DFT results

antimonene/tungsten disulfide vdW heterojunction by r2SCAN+rVV10 -> interface binding energy 13.64 meV/Å², van der Waals gap 3.638 Å, interfacial dipole step ΔV -0.019 eV
tin monoxide/mercuric iodide vdW heterojunction by r2SCAN+rVV10 -> interface binding energy 8.42 meV/Å², van der Waals gap 3.88 Å, interfacial dipole step ΔV -0.0772 eV
WTeS/MoxW1−xSe2 (x = 0.5) vdW heterojunction by r2SCAN+rVV10 -> interface binding energy 17.6 meV/Å², van der Waals gap 3.44 Å, interfacial dipole step ΔV 0.0401 eV
hafnium triselenide/tin disulfide vdW heterojunction by r2SCAN+rVV10 -> interface binding energy 14.48 meV/Å², van der Waals gap 3.461 Å, interfacial dipole step ΔV -0.08 eV
MoTeS/WSeTe vdW heterojunction by r2SCAN+rVV10 (remark: unreliable, as it has next to no gap) -> interface binding energy 18.46 meV/Å², van der Waals gap 3.60 Å, interfacial dipole step ΔV 0.364 eV
BiITe/tin diselenide vdW heterojunction by r2SCAN+rVV10 -> interface binding energy 12.19 meV/Å², van der Waals gap 3.571 Å, interfacial dipole step ΔV -0.082 eV
indium oxychloride/germanium diiodide vdW heterojunction by r2SCAN+rVV10 -> interface binding energy 8.68 meV/Å², van der Waals gap 3.54 Å, interfacial dipole step ΔV 0.000885 eV
GeBi2Te4/In2Se3-tet vdW heterojunction by r2SCAN+rVV10 -> interface binding energy 13.00 meV/Å², van der Waals gap 3.593 Å, interfacial dipole step ΔV 0.00 eV
WSi2N4 on MoSi2N4 by r2SCAN+rVV10 -> interface binding energy 22.64 meV/Å², van der Waals gap 3.217 Å, interfacial dipole step ΔV -0.001 eV
In2Se3-oct/molybdenum trioxide vdW heterojunction by r2SCAN+rVV10 (remark: unreliable, as it has next to no gap) -> interface binding energy 8.41 meV/Å², van der Waals gap 3.00 Å
PtSSe/molybdenum diselenide vdW heterojunction by r2SCAN+rVV10 -> interface binding energy 16.05 meV/Å², van der Waals gap 3.518 Å, interfacial dipole step ΔV 0.044 eV
Bi2Te2S on GeH by r2SCAN+rVV10 (remark: unreliable, as it has next to no gap) -> interface binding energy 8.82 meV/Å², van der Waals gap 2.841 Å
Mo0.75W0.25Se2 on PtSeS by r2SCAN+rVV10 -> interface binding energy 16.22 meV/Å², van der Waals gap 3.399 Å, interfacial dipole step ΔV -0.142 eV
BiTeI on ZnPS3 by r2SCAN+rVV10 -> interface binding energy 11.6 meV/Å², van der Waals gap 3.61 Å, interfacial dipole step ΔV 0.0250 eV
lanthanum oxychloride/tungsten ditelluride vdW heterojunction by r2SCAN+rVV10 -> interface binding energy 13.0 meV/Å², van der Waals gap 3.58 Å, interfacial dipole step ΔV -0.0753 eV
tin monosulfide/bismuth telluroiodide vdW heterojunction by r2SCAN+rVV10 (remark: unreliable, as it has next to no gap) -> interface binding energy 14.00 meV/Å², van der Waals gap 3.514 Å
mercuric iodide/GeBi2Te4 vdW heterojunction by r2SCAN+rVV10 -> interface binding energy 10.32 meV/Å², van der Waals gap 3.639 Å